DFT results

formula; symmetry; case; method; remark; result
β-gallia; C2/m, #12; Zr_Ga-Cl_O complex; PBE0; -; association energy ((Cl_O–Zr_Ga)^•• formed from Cl_O^• + Zr_Ga^•, energy released on pairing) -0.81 eV
wurtzite gallium(III) nitride; P63mc, #186; V_Ga-Ge_Ga complex; HSE06; -; "association energy ((Ge_Ga–V_Ga)^• formed from Ge_Ga^• + V_Ga^×, energy released on pairing) 0.37 eV; association energy ((Ge_Ga–V_Ga)^× formed from Ge_Ga^• + V_Ga′, energy released on pairing) 0.82 eV; association energy ((Ge_Ga–V_Ga)′ formed from Ge_Ga^• + V_Ga′′, energy released on pairing) 1.18 eV; association energy ((Ge_Ga–V_Ga)′′ formed from Ge_Ga^• + V_Ga′′′, energy released on pairing) 1.50 eV"
HfZrO4; Pc; Sr on Hf's site next to W on Hf's site, an ordered alloy; r²SCAN; "some electrons of Sr_Hf–W_Hf(-6) may be the host's own; Sr_Hf–W_Hf(-6) may not be converged; some electrons of W_Hf(-4) may be the host's own"; association energy ((Sr_Hf–W_Hf)′′′′′′ formed from Sr_Hf′′ + W_Hf′′′′, energy released on pairing) -0.49 eV
monoclinic zirconium oxide; P21/c, #14; Mg_Zr-Cl_O complex; PBE0; -; "association energy ((Cl_O–Mg_Zr)′ formed from Cl_O^• + Mg_Zr′′, energy released on pairing) 1.66 eV; association energy ((Cl_O–Mg_Zr)′′ formed from Cl_O^× + Mg_Zr′′, energy released on pairing) 1.33 eV"
monoclinic HfO2; P21/c; C on O's site next to F on O's site; HSE06; "C_O–F_O(+7) has rearranged away from the named sites; C_O–F_O(+7) may not be converged; the host may rearrange around C_O(+6); C_O(+6) may not be converged"; association energy (Fermi level at the host's own trapped hole's level, energy released on pairing) -1.20 eV
indium gallium zinc oxide; P2/m, #10; F_i-Mg_Zn complex, ordered mixed crystal; r²SCAN; "Mg_Zn–F_i can rearrange into a lower defect; F_i can rearrange into a lower defect"; "association energy ((Mg_Zn–F_i)^× formed from Mg_Zn^× + F_i^×, energy released on pairing) 0.28 eV; association energy ((Mg_Zn–F_i)′ formed from Mg_Zn^× + F_i′, energy released on pairing) 0.31 eV"
elemental silicon-I; -; S_Si-Al_Si complex; HSE06; -; "association energy (E_F at the VBM, energy released on pairing) 1.62 eV; association energy (E_F at midgap, energy released on pairing) 1.58 eV; association energy (E_F at the CBM, energy released on pairing) 1.01 eV; association energy (neutral defects, energy released on pairing) 2.15 eV"
zinc-blende SiGe; F-43m; B on Ge's site next to P on Ge's site, an ordered alloy; HSE06; -; "association energy (E_F at the VBM, energy released on pairing) 0.27 eV; association energy (E_F at midgap, energy released on pairing) 0.27 eV; association energy (E_F at the CBM, energy released on pairing) 0.27 eV; association energy (neutral defects, energy released on pairing) 1.36 eV"
rutile TiO2; P42/mnm; vacancy of O next to a vacancy of O; HSE06; "sensitive to the host's soft mode; v_O–v_O(+4) may not be converged"; "association energy (Fermi level at the host's own trapped hole's level, energy released on pairing) 0.20 eV; association energy (E_F at midgap, energy released on pairing) 0.20 eV"
wurtzite aluminium nitride; P63mc, #186; Ga_Al-C_N complex; PBE0; "C_N–Ga_Al(+5) may not be converged; C_N(+5) may not be converged"; association energy ((C_N–Ga_Al)^••••• formed from C_N^••••• + Ga_Al^×, energy released on pairing) 0.94 eV
diamond-cubic germanium; Fd-3m, #227; Li_i-Ga_Ge complex; HSE06; -; association energy ((Ga_Ge–Li_i)^× formed from Ga_Ge′ + Li_i^•, energy released on pairing) 0.38 eV
hexagonal lanthanum(III) oxide; P-3m1, #164; V_O-V_O complex; HSE06; -; association energy (neutral defects, energy released on pairing) -0.37 eV
diamond (carbon); -; Ge_C-Be_C complex; HSE06; -; "association energy ((Be_C–Ge_C)^× formed from Be_C^× + Ge_C^×, energy released on pairing) 3.31 eV; association energy ((Be_C–Ge_C)′ formed from Be_C′ + Ge_C^×, energy released on pairing) 0.75 eV; association energy ((Be_C–Ge_C)′′ formed from Be_C′′ + Ge_C^×, energy released on pairing) -1.30 eV"
4H-carborundum; -; Sc_Si-B_C complex; HSE06; "B_C–Sc_Si(+3) can rearrange into a lower defect; B_C–Sc_Si(+3) has rearranged away from the named sites; B_C–Sc_Si can rearrange into a lower defect"; association energy ((B_C–Sc_Si)^••• formed from B_C^• + Sc_Si^× + 2 h⁺, energy released on pairing) 1.92 eV
CaF2; Fm-3m; Na on Ca's site next to interstitial F; PBE0; -; "association energy ((Na_Ca–F_i)^× formed from Na_Ca^× + F_i^×, energy released on pairing) 0.49 eV; association energy ((Na_Ca–F_i)′ formed from Na_Ca′ + F_i^×, energy released on pairing) 0.22 eV; association energy ((Na_Ca–F_i)′′ formed from Na_Ca′ + F_i′, energy released on pairing) -0.38 eV"
zircon-type ZrSiO4; -; V_Si-P_Si complex; HSE06; "P_Si–v_Si can rearrange into a lower defect; some electrons of P_Si(-3) may be the host's own; v_Si can rearrange into a lower defect"; association energy (Fermi level at the host's own trapped electron's level, energy released on pairing) -0.73 eV